First-principles data

With r2SCAN+rVV10, we obtain for tetragonal NiAuGa₂Te₄ (space group #82) a volume of the conventional unit cell (Z = 2) of 445.0 Å³ and a volume per atom of 27.81 Å³.